Computed values

## ScGaO3 [R32]
MACE-MPA-0 (machine-learned potential) results
unit cell volume (hexagonal axes): 329.7 Å³
number of atoms in the cell: 30
volume per atom: 10.99 Å³

## ZrRu2SiC [Cmcm, orthorhombic]
r2SCAN results
unit cell volume: 282.4 Å³
number of formula units Z: 4
volume per atom: 14.12 Å³

## VMoPtNi [Pmmm, orthorhombic]
TM results
unit cell volume (Z = 1): 53.54 Å³

## Ta5Zn [P-62m]
r2SCAN results
unit cell volume (Z = 1): 106.5 Å³

## BeCu2SnSe4 [I-4, tetragonal]
LDA results
unit cell volume: 328.0 Å³
number of atoms in the cell: 16
volume per atom: 20.50 Å³

## Fe3GaSi2 [P6/mmm, hexagonal]
r2SCAN results
unit cell volume (6 atoms): 81.00 Å³

## RuCo [Pm]
SevenNet-l3i5 (machine-learned potential) results
unit cell volume: 99.01 Å³
number of formula units Z: 4
volume per atom: 12.38 Å³

## BaSrO2 [P4/mmm, tetragonal]
PET-OMAD-S (machine-learned potential) results
unit cell volume: 76.11 Å³
number of formula units Z: 1

## WPt3 [I4/mmm, tetragonal]
r2SCAN results
unit cell volume (Z = 2): 122.0 Å³

## GdIrSi3 [I4mm]
HSE06 results
unit cell volume: 171.1 Å³
number of formula units Z: 2

## Zr2Cr4Si5 [Ibam, orthorhombic]
r2SCAN results
unit cell volume (Z = 4): 618.6 Å³

## BeZn3SeTe3 [Pmm2, orthorhombic]
r2SCAN results
unit cell volume (Z = 1): 203.8 Å³
volume per atom: 25.48 Å³

## La4BiO4(SO4)(OH)S2 [Pm, monoclinic]
r2SCAN results
unit cell volume: 597.2 Å³
number of formula units Z: 2

## Hg3CdSe2Te2 [R3m, rhombohedral]
r²SCAN+SOC results
unit cell volume (hexagonal axes): 769.8 Å³
number of formula units Z: 3

## In3GaSb4 [Pm, monoclinic]
PET-OMat-S (machine-learned potential) results
unit cell volume: 279.4 Å³
number of formula units Z: 1

## Hf5TaC4 [P-3m1, trigonal]
MACE-MPA-0 (machine-learned potential) results
unit cell volume (Z = 1): 148.1 Å³
volume per atom: 14.81 Å³

## LiIn3Sb2Te2 [P-4m2, tetragonal]
SevenNet-0 (machine-learned potential) results
unit cell volume: 281.5 Å³
number of atoms in the cell: 8
volume per atom: 35.19 Å³

## CuTaO3 [R-3c]
PBEsol+U results
unit cell volume (hexagonal axes, 30 atoms): 328.8 Å³
volume per atom: 10.96 Å³

## Nb8Re [I4/mmm]
r2SCAN results
unit cell volume (Z = 2): 316.3 Å³

## TiCoSn [F-43m]
r²SCAN+D3 results
unit cell volume (Z = 4): 205.6 Å³

## Zn4SSe2Te [I-4, tetragonal]
Stillinger-Weber (force field) results
unit cell volume (16 atoms): 376.7 Å³

## LiBaPd [P4/nmm, tetragonal]
r2SCAN results
unit cell volume (6 atoms): 156.4 Å³

## NbNi5Cu2 [I4/mmm, tetragonal]
OFR2 results
unit cell volume: 183.8 Å³
number of formula units Z: 2
volume per atom: 11.49 Å³

## CsErZnTe3 [Cmcm, orthorhombic]
PBE results
unit cell volume: 892.8 Å³
number of formula units Z: 4